Calculated properties

With r2SCAN + spin-orbit coupling, we obtain for hole-type charge carriers in BaAg2SnSe2S2 (C2) (remark: The undoped crystal's own electrons and holes change the coefficient by 10 μV/K or more up to 10¹⁸ per cm³ at 900 K, and the second set's often at heavier doping and lower temperature too. Those values hang on the gap, and on giving electrons and holes the same relaxation time. r2SCAN usually makes a gap too narrow. HSE06 gives these bands a gap of 1.10 eV) a (S²σ/τ)_max at T = 300 K of 2.9 ×10¹⁰ W/(m K² s), a (S²σ/τ)_max at T = 600 K of 7.9 ×10¹⁰ W/(m K² s) and a (S²σ/τ)_max at T = 900 K of 14 ×10¹⁰ W/(m K² s). Calculations on conduction-band electrons in yttrium silver selenide YAgSe2 (P-421m) with HSE06 + spin-orbit coupling yield a maximum power factor divided by relaxation time at 300 K with a Seebeck coefficient magnitude of at least 100 μV/K of 2.5 ×10¹⁰ W/(m K² s) and a maximum power factor divided by relaxation time at 600 K with a Seebeck coefficient magnitude of at least 100 μV/K of 29 ×10¹⁰ W/(m K² s). Calculations on conduction-band electrons in Cu2CdGeTe2S2 (Fmm2) with r2SCAN + spin-orbit coupling (remark: The undoped crystal's own electrons and holes change the coefficient by 10 μV/K or more up to 10¹⁹ per cm³ at 600 K and up to 10¹⁹ at 900 K, and the second set's often at heavier doping and lower temperature too. Those values hang on the gap, and on giving electrons and holes the same relaxation time. r2SCAN usually makes a gap too narrow. HSE06 gives these bands a gap of 0.72 eV) yield a maximum power factor divided by relaxation time at 900 K with a Seebeck coefficient magnitude of at least 100 μV/K of 18 ×10¹⁰ W/(m K² s). With r2SCAN + spin-orbit coupling, we obtain for hole-type charge carriers in potassium silver antimonide K2AgSb (Cmcm) (remark: The undoped crystal's own electrons and holes change the coefficient by 10 μV/K or more up to 10¹⁸ per cm³ at 900 K, and the second set's often at heavier doping and lower temperature too. Those values hang on the gap, and on giving electrons and holes the same relaxation time. r2SCAN usually makes a gap too narrow. HSE06 gives these bands a gap of 1.67 eV) a (S²σ/τ)_max at T = 300 K of 15 ×10¹⁰ W/(m K² s), a (S²σ/τ)_max at T = 600 K of 26 ×10¹⁰ W/(m K² s) and a (S²σ/τ)_max at T = 900 K of 32 ×10¹⁰ W/(m K² s). Calculations on hole-type charge carriers in Sc3O3(PO4) (R3m) with HSE06 + spin-orbit coupling yield a (S²σ/τ)_max at T = 300 K of 20 ×10¹⁰ W/(m K² s), a (S²σ/τ)_max at T = 600 K of 32 ×10¹⁰ W/(m K² s) and a (S²σ/τ)_max at T = 900 K of 31 ×10¹⁰ W/(m K² s). With r2SCAN + spin-orbit coupling, we obtain for electrons in HfZr3O8 (P1) a (S²σ/τ)_max at T = 300 K of 17 ×10¹⁰ W/(m K² s), a (S²σ/τ)_max at T = 600 K of 35 ×10¹⁰ W/(m K² s) and a (S²σ/τ)_max at T = 900 K of 45 ×10¹⁰ W/(m K² s). Calculations on hole-type charge carriers in ScNbSi2O8 (I-4m2) with HSE06 + spin-orbit coupling yield a maximum power factor divided by relaxation time at 300 K with a Seebeck coefficient magnitude of at least 100 μV/K of 9.0 ×10¹⁰ W/(m K² s). With r2SCAN + spin-orbit coupling, we obtain for electrons in Sb2Se3 (P21/m) (remark: The undoped crystal's own electrons and holes change the coefficient by 10 μV/K or more up to 10¹⁹ per cm³ at 600 K and up to 10¹⁹ at 900 K, and the second set's often at heavier doping and lower temperature too. Those values, of which some even have their sign reversed, hang on the gap, and on giving electrons and holes the same relaxation time. r2SCAN usually makes a gap too narrow. HSE06 gives these bands a gap of 0.42 eV) a (S²σ/τ)_max at T = 300 K of 8.2 ×10¹⁰ W/(m K² s) and a (S²σ/τ)_max at T = 900 K of 41 ×10¹⁰ W/(m K² s).